Calculated properties

orthorhombic Co2Ni (space group Pnma) was studied in GGA-PBEsol, where its magnetic moment equals 1.30 μB/atom.

Within r²SCAN, monoclinic Pa2U2C3 (space group C2/m) is found to have a magnetic moment of 0.00 μB/atom.

Within r²SCAN, tetragonal Ag10CoNi (space group I4/mmm) is found to have a magnetic moment of 0.18 μB/atom.

Within r²SCAN, MnNiAs (space group P-62m) is found to have a magnetic moment of 0.00 μB/atom.

Within r²SCAN, Cu3AuF8 (space group P-1) is found to have a magnetic moment of 0.00 μB/atom.

Within r2SCAN+U, triclinic CaFe2(P2O7)2 (space group P-1) is found to have a magnetic moment of 0.00 μB/atom.

orthorhombic Ni2Ir (space group Immm) was studied in r²SCAN, where its magnetic moment equals 0.81 μB/atom.

Within BEEF-vdW, paramontroseite VO2 (space group Pnma) (+5.4% shear strain between [001] and [100]) is found to have a magnetic moment of 0.33 μB/atom.